DFT results

At the HSE06 hybrid DFT level, an O monovacancy in CaO2Sr (I41/amd, no. 141) (remark: further charges may be stable) shows a (2+/+) double donor level above the valence band of 2.33 eV, a (2+/+) double donor level below the conduction band of 2.69 eV, a (+/0) donor level above the valence band of 3.89 eV and a donor ionization energy (+/0) of 1.13 eV. At the HSE06 hybrid DFT level, an O interstitial in Cd3MgO4 (P-43m, no. 215) shows a (+/0) donor level above the valence band of 0.91 eV and a donor ionization energy (+/0) of 0.92 eV. According to r²SCAN with HSE06 band edges, an Ag interstitial in AgSe2Tm (P212121, no. 19) (remark: 4f levels left out) has a (+/0) donor level above the valence band of 2.01 eV and a donor ionization energy (+/0) of 0.04 eV. According to r²SCAN with HSE06 band edges, Al substituting for Sn in Hf3O8Sn (P2, no. 3) has an acceptor ionization energy (0/-) of 1.45 eV and a (0/-) acceptor level below the conduction band of 4.06 eV. According to HSE06 hybrid DFT, P substituting for Si in chalcopyrite BeN2Si has a (+/0) donor level above the valence band of 4.80 eV and a donor ionization energy (+/0) of 0.07 eV. At the HSE06 hybrid DFT level, I substituting for Se in As2CsSe3 (Pnma, no. 62) (site 4c at 0.09 0.25 0.59) shows a (+/0) donor level above the valence band of 1.33 eV, a donor ionization energy (+/0) of 0.74 eV, an acceptor ionization energy (0/-) of 1.39 eV and a (0/-) acceptor level below the conduction band of 0.69 eV. At the HSE06 hybrid DFT level, As substituting for Zr in HfO4Zr (Cmmm, no. 65) shows a (+/-) transition level above the valence band of 2.70 eV and a (+/-) transition level below the conduction band of 2.61 eV. At the r²SCAN with HSE06 band edges level, As substituting for Si in Pt2SiSnTi2 (Pm, no. 6) (site 1b at 0.62 0.5 0.37) (remark: further charges may be stable) shows a (+/0) donor level above the valence band of 1.42 eV and a donor ionization energy (+/0) of 0.02 eV. According to HSE06 hybrid DFT, Tb substituting for Cd in Cd3S2Te (Fdd2, no. 43) (site 16b at 0.0 0.24 0) (remark: 4f levels left out) has a (+/0) donor level above the valence band of 1.65 eV and a donor ionization energy (+/0) of 0.02 eV. At the r²SCAN+rVV10 with HSE06 band edges level, a S monovacancy in Cd2HgS3 (Cc, no. 9) (site 4a at 0.37 0.42 0.12) (remark: further charges may be stable) shows a (2+/0) transition level above the valence band of 0.83 eV and a (2+/0) transition level below the conduction band of 0.69 eV. At the HSE06 hybrid DFT level, a Ba monovacancy in BaS2 (C2/c, no. 15) (remark: further charges may be stable) shows a (+/0) donor level above the valence band of 0.41 eV, a donor ionization energy (+/0) of 2.29 eV, an acceptor ionization energy (0/-) of 0.83 eV, a (0/-) acceptor level below the conduction band of 1.88 eV, a (-/2-) double acceptor level above the valence band of 0.94 eV and a (-/2-) double acceptor level below the conduction band of 1.76 eV. According to DD-RSH-CAM, Mo substituting for vanadium in AlO9V3 (C2/c, no. 15) (site 8f at 0.12 0.1 0.18) (remark: further charges may be stable) has a (+/0) donor level above the valence band of 3.63 eV and a donor ionization energy (+/0) of 2.13 eV. According to HSE06 hybrid DFT, C substituting for As in As4Si2Sr3 (C2/c, no. 15) (site 8f at 0.25 0.2 0.28) (remark: further charges may be stable) has an acceptor ionization energy (0/-) of 0.42 eV and a (0/-) acceptor level below the conduction band of 1.07 eV. At the HSE06 hybrid DFT level, Sr substituting for Ag in Ag2CdSSe3Sn (Cm, no. 8) shows a (+/0) donor level above the valence band of 0.81 eV and a donor ionization energy (+/0) of 0.01 eV. According to r²SCAN with HSE06 band edges, Al on Ge's site in Lu2Ge2O7 (P-1) (site 2i at 0.3 0.33 0.73) (remark: further charges may be stable) has an acceptor ionization energy (0/-) of 1.25 eV and a (0/-) acceptor level below the conduction band of 4.05 eV. At the HSE06 hybrid DFT level, an O monovacancy in BaCl2·H2O (Pnma, no. 62) (remark: further charges may be stable) shows a (2+/0) transition level above the valence band of 1.96 eV and a (2+/0) transition level below the conduction band of 4.65 eV.